Calculations on monoclinic Hg5Cd12GeSe6S12 [Cm] with r2SCAN+rVV10 yield a cell volume of 1896 Å³, a number of atoms in the cell of 72 and a volume per atom of 26.33 Å³.
With SevenNet-0 (machine-learned potential), we obtain for orthorhombic Ta2W3 [Fmmm] a unit-cell volume (20 atoms) of 338.1 Å³.
Calculations on orthorhombic CaSc2O4 [Pnma] with DFT (r2SCAN) yield a conventional cell volume of 331.5 Å³ and a number of formula units Z of 4.
Calculations on rhombohedral Pd3GeP16F48 [R3m] with r2SCAN+rVV10 yield a cell volume V (hexagonal axes, Z = 6) of 6793 Å³.
Calculations on double perovskite Ba2MgMoO6 with DFT (r2SCAN) yield a unit cell volume of 531.1 Å³, a number of formula units Z of 4 and a volume per atom of 13.28 Å³.
With DFT-LDA, we obtain for tetragonal TaNb6Pd [I4/mmm] a cell volume V (16 atoms) of 269.6 Å³.
With PET-OMat-S (machine-learned potential), we obtain for orthorhombic La2CuSi [Pmm2] a volume of the unit cell (Z = 1) of 95.56 Å³ and a volume per atom of 23.89 Å³.
With DFT (r2SCAN), we obtain for hexagonal SrCuGa [P63/mmc] a cell volume V of 142.5 Å³ and a number of formula units Z of 2.
With r2SCAN+rVV10, we obtain for trigonal LiGa2Ge2 [P3m1] a unit-cell volume (5 atoms) of 96.55 Å³.
With DFT (r2SCAN), we obtain for monoclinic CdP2H [P21/c] a volume of the unit cell of 309.6 Å³ and a number of formula units Z of 4.
With DFT (PBEsol), we obtain for Ca6As2I2ClBr3 [P-4m2] a unit cell volume of 417.1 Å³ and a number of formula units Z of 1.
With DFT (r2SCAN), we obtain for monoclinic Ca3NbO5 [C2/m] a unit cell volume (36 atoms) of 515.9 Å³ and a volume per atom of 14.33 Å³.
With r2SCAN+U+rVV10, we obtain for orthorhombic NaMnO2 [Pnma] a unit cell volume (16 atoms) of 174.6 Å³.
Calculations on RbKAgAs [P21/m] with DFT (PBEsol) yield a unit cell volume of 243.9 Å³ and a number of formula units Z of 2.
With DFT (PBEsol), we obtain for t-LaVO4 a conventional cell volume of 358.3 Å³, a number of atoms in the cell of 24 and a volume per atom of 14.93 Å³.
Calculations on BaAl2Si2O8 [P-3] with r2SCAN+rVV10 yield a cell volume V (13 atoms) of 188.2 Å³.
Calculations on trigonal Be4GeTe5 [P3m1] with r2SCAN+rVV10 yield a unit cell volume (Z = 2) of 471.4 Å³ and a volume per atom of 23.57 Å³.
With PBE+U, we obtain for orthorhombic LiEuSb [Pnma] a unit cell volume (Z = 4) of 323.8 Å³.
With r2SCAN+U+rVV10, we obtain for cubic Tl2MnVCl6 [Fm-3m] a volume of the conventional unit cell (40 atoms) of 980.8 Å³ and a volume per atom of 24.52 Å³.
Calculations on trigonal PdNiIn2Bi [P3m1] with DFT (PBEsol) yield a unit cell volume of 101.1 Å³, a number of atoms in the cell of 5 and a volume per atom of 20.23 Å³.
Calculations on YPtGa [Pnma] with DFT (r2SCAN) yield a cell volume V of 233.3 Å³, a number of atoms in the cell of 12 and a volume per atom of 19.44 Å³.
With DFT (PBE), we obtain for tetragonal BiTa2Ge2Sb [P4mm] a cell volume (Z = 1) of 122.2 Å³.
With DFT (r2SCAN), we obtain for tetragonal RuCo2CuAl4 [I4/mmm] a volume of the unit cell of 194.9 Å³, a number of formula units Z of 2 and a volume per atom of 12.18 Å³.
With DFT (PBEsol), we obtain for monoclinic AlGa11 [Cm] a unit-cell volume of 519.6 Å³ and a number of atoms in the cell of 24.